{"compound": "MgFeAlO4 (magnesium iron aluminum oxide)", "space_group": "#91", "method": "r2SCAN+U", "Al-site Vzz [×10²¹ V/m²]": -0.53, "quadrupole asymmetry parameter for aluminum": 0.21, "absolute value of the nuclear quadrupole coupling constant of aluminum [MHz]": 1.87, "highest nuclear quadrupole resonance frequency of aluminum [MHz]": 0.555}
{"compound": "Na3SiO3(OH)·H2O", "space_group": "#14", "method": "r2SCAN meta-GGA", "Si-site Vzz [×10²¹ V/m²]": 3.17, "quadrupole asymmetry parameter for silicon": 0.49}
{"compound": "LaCuGaGe2 (lanthanum copper gallium germanide)", "space_group": "#119", "method": "r2SCAN meta-GGA", "Ge-site Vzz [×10²¹ V/m²]": 8.97, "quadrupole asymmetry parameter for germanium": 0.93, "absolute value of the nuclear quadrupole coupling constant of germanium [MHz]": 42.5, "highest nuclear quadrupole resonance frequency of germanium [MHz]": 6.57}
{"compound": "intermetallic Pd4Ag4Au", "space_group": "#139", "method": "r2SCAN meta-GGA", "Pd-site Vzz [×10²¹ V/m²]": 0.85, "absolute value of the nuclear quadrupole coupling constant of palladium [MHz]": 13.5, "highest nuclear quadrupole resonance frequency of palladium [MHz]": 4.04, "Ag-site Vzz [×10²¹ V/m²]": 1.62, "quadrupole asymmetry parameter for silver": 0.20}
{"compound": "Fe2CoSn3", "space_group": "Cmmm", "method": "r2SCAN meta-GGA", "Fe-site Vzz [×10²¹ V/m²]": -3.61, "quadrupole asymmetry parameter for iron": 0.54, "Co-site Vzz [×10²¹ V/m²]": 1.11, "quadrupole asymmetry parameter for cobalt": 0.77, "absolute value of the nuclear quadrupole coupling constant of cobalt [MHz]": 11.3, "highest nuclear quadrupole resonance frequency of cobalt [MHz]": 2.26}
{"compound": "ordered Sr0.5Ca2.5Mg2", "space_group": "#123", "method": "r2SCAN meta-GGA", "Sr-site Vzz [×10²¹ V/m²]": -1.56, "quadrupole asymmetry parameter for strontium": 0.00, "absolute value of the nuclear quadrupole coupling constant of strontium [MHz]": 11.5, "highest nuclear quadrupole resonance frequency of strontium [MHz]": 1.92}
{"compound": "Sc4Ir2PtZn", "space_group": "R-3m", "method": "r2SCAN meta-GGA", "Zn-site Vzz [×10²¹ V/m²]": -0.15, "quadrupole asymmetry parameter for zinc": 0.00, "absolute value of the nuclear quadrupole coupling constant of zinc [MHz]": 0.451, "highest nuclear quadrupole resonance frequency of zinc [MHz]": 0.135}
{"compound": "CoO8S2Sn", "space_group": "#2", "method": "r2SCAN+U", "S-site Vzz [×10²¹ V/m²]": -0.88, "quadrupole asymmetry parameter for sulfur": 0.94, "absolute value of the nuclear quadrupole coupling constant of sulfur [MHz]": 1.47, "highest nuclear quadrupole resonance frequency of sulfur [MHz]": 0.837}
{"compound": "YSbS", "space_group": "I4/mmm", "method": "r2SCAN meta-GGA", "S-site Vzz [×10²¹ V/m²]": -3.73, "quadrupole asymmetry parameter for sulfur": 0.00, "absolute value of the nuclear quadrupole coupling constant of sulfur [MHz]": 6.26, "highest nuclear quadrupole resonance frequency of sulfur [MHz]": 3.13}
{"compound": "BaAgP (barium silver phosphide)", "space_group": "#63", "method": "r2SCAN+rVV10", "Ba-site Vzz [×10²¹ V/m²]": -12.0, "quadrupole asymmetry parameter for barium": 0.17, "absolute value of the nuclear quadrupole coupling constant of barium [MHz]": 68.6, "highest nuclear quadrupole resonance frequency of barium [MHz]": 34.5, "Ag-site Vzz [×10²¹ V/m²]": -23.2, "quadrupole asymmetry parameter for silver": 0.10}
{"compound": "SrV2F6 (strontium vanadium fluoride)", "space_group": "#162", "method": "r2SCAN+U", "Sr-site Vzz [×10²¹ V/m²]": -3.30, "quadrupole asymmetry parameter for strontium": 0.00, "absolute value of the nuclear quadrupole coupling constant of strontium [MHz]": 24.3, "highest nuclear quadrupole resonance frequency of strontium [MHz]": 4.05, "V-site Vzz [×10²¹ V/m²]": 0.36, "quadrupole asymmetry parameter for vanadium": 0.00}
{"compound": "InO6ScTe", "space_group": "#163", "method": "r2SCAN meta-GGA", "Sc-site Vzz [×10²¹ V/m²]": 3.19, "quadrupole asymmetry parameter for scandium": 0.00, "absolute value of the nuclear quadrupole coupling constant of scandium [MHz]": 17.0, "highest nuclear quadrupole resonance frequency of scandium [MHz]": 3.64, "In-site Vzz [×10²¹ V/m²]": 0.99, "quadrupole asymmetry parameter for indium": 0.00}
{"compound": "RbKGeSe3", "space_group": "P-1", "method": "r2SCAN+rVV10", "Rb-site Vzz [×10²¹ V/m²]": 2.89, "quadrupole asymmetry parameter for rubidium": 0.57, "absolute value of the nuclear quadrupole coupling constant of rubidium [MHz]": 9.32, "highest nuclear quadrupole resonance frequency of rubidium [MHz]": 4.91, "K-site Vzz [×10²¹ V/m²]": 0.83, "quadrupole asymmetry parameter for potassium": 0.55}
{"compound": "intermetallic La6CuIn3", "space_group": "#58", "method": "r2SCAN meta-GGA", "Cu-site Vzz [×10²¹ V/m²]": 13.0, "quadrupole asymmetry parameter for copper": 0.01, "absolute value of the nuclear quadrupole coupling constant of copper [MHz]": 69.4, "highest nuclear quadrupole resonance frequency of copper [MHz]": 34.7}
{"compound": "AcBr2LiO", "space_group": "#129", "method": "r2SCAN meta-GGA", "Li-site Vzz [×10²¹ V/m²]": -0.085, "quadrupole asymmetry parameter for lithium": 0.00, "absolute value of the nuclear quadrupole coupling constant of lithium [MHz]": 0.082, "highest nuclear quadrupole resonance frequency of lithium [MHz]": 0.041, "Ac-site Vzz [×10²¹ V/m²]": 21.9, "quadrupole asymmetry parameter for actinium": 0.00}
{"compound": "LiSe3TeTl", "space_group": "#63", "method": "r2SCAN+rVV10", "Te-site Vzz [×10²¹ V/m²]": -6.44, "quadrupole asymmetry parameter for tellurium": 0.51}
{"compound": "Sc2CrCo3", "space_group": "P63/mmc", "method": "r2SCAN meta-GGA", "Sc-site Vzz [×10²¹ V/m²]": -0.73, "quadrupole asymmetry parameter for scandium": 0.00, "absolute value of the nuclear quadrupole coupling constant of scandium [MHz]": 3.88, "highest nuclear quadrupole resonance frequency of scandium [MHz]": 0.832, "Cr-site Vzz [×10²¹ V/m²]": -5.26, "quadrupole asymmetry parameter for chromium": 0.00}
{"compound": "As2O6Rh", "space_group": "#12", "method": "r2SCAN meta-GGA", "Rh-site Vzz [×10²¹ V/m²]": -12.5, "quadrupole asymmetry parameter for rhodium": 0.09, "As-site Vzz [×10²¹ V/m²]": 3.09, "quadrupole asymmetry parameter for arsenic": 0.74, "absolute value of the nuclear quadrupole coupling constant of arsenic [MHz]": 23.3, "highest nuclear quadrupole resonance frequency of arsenic [MHz]": 12.7}
{"compound": "BaB4O6F2", "space_group": "P21/c", "method": "r2SCAN meta-GGA", "Ba-site Vzz [×10²¹ V/m²]": 6.15, "quadrupole asymmetry parameter for barium": 0.83, "absolute value of the nuclear quadrupole coupling constant of barium [MHz]": 35.1, "highest nuclear quadrupole resonance frequency of barium [MHz]": 19.5}
{"compound": "V2FePd6", "space_group": "Fmmm", "method": "r2SCAN meta-GGA", "V-site Vzz [×10²¹ V/m²]": -1.55, "quadrupole asymmetry parameter for vanadium": 0.22, "absolute value of the nuclear quadrupole coupling constant of vanadium [MHz]": 1.95, "highest nuclear quadrupole resonance frequency of vanadium [MHz]": 0.415}
{"compound": "KLiTiS3 (potassium lithium titanium sulfide)", "space_group": "#15", "method": "r2SCAN meta-GGA", "K-site Vzz [×10²¹ V/m²]": 1.19, "quadrupole asymmetry parameter for potassium": 0.63, "absolute value of the nuclear quadrupole coupling constant of potassium [MHz]": 1.73, "highest nuclear quadrupole resonance frequency of potassium [MHz]": 0.919, "Li-site Vzz [×10²¹ V/m²]": 0.037, "quadrupole asymmetry parameter for lithium": 0.80}
{"compound": "intermetallic V2Zn3", "space_group": "#139", "method": "r2SCAN meta-GGA", "V-site Vzz [×10²¹ V/m²]": -0.76, "quadrupole asymmetry parameter for vanadium": 0.15, "absolute value of the nuclear quadrupole coupling constant of vanadium [MHz]": 0.950, "highest nuclear quadrupole resonance frequency of vanadium [MHz]": 0.203}
{"compound": "Rb2NaAl3F12", "space_group": "P21/m", "method": "r2SCAN meta-GGA", "Na-site Vzz [×10²¹ V/m²]": 0.60, "quadrupole asymmetry parameter for sodium": 0.66, "absolute value of the nuclear quadrupole coupling constant of sodium [MHz]": 1.52, "highest nuclear quadrupole resonance frequency of sodium [MHz]": 0.813}
{"compound": "B3ClO9Sr5", "space_group": "#20", "method": "r2SCAN meta-GGA", "Cl-site Vzz [×10²¹ V/m²]": -1.98, "quadrupole asymmetry parameter for chlorine": 0.61, "absolute value of the nuclear quadrupole coupling constant of chlorine [MHz]": 3.92, "highest nuclear quadrupole resonance frequency of chlorine [MHz]": 2.08}